Ca3GaAs3 (P63/m, hexagonal) | r2SCAN+rVV10 | energy above the convex hull 87 meV atom⁻¹ | atomization energy per atom 3.82 eV atom⁻¹ | crystallographic density D_x 3.57 g/cm^3; vs measured: Ca3GaAs3 (orthorhombic, Pnma): density 4.02 g/cm³ (calculated from X-ray cell)
LaTiTaIr2 (I-4m2, tetragonal) | r²SCAN | bare conduction-electron plasma energy E_p 3.96 eV | lowest bare plasma energy over all polarisations 2.90 eV | lowest volume plasmon energy E_p 13.11 eV | fraction of incident sunlight absorbed by an opaque specimen 46 % | luminous transmittance of a 10 nm thick film 24 % | width of the hyperbolic region 0.00 eV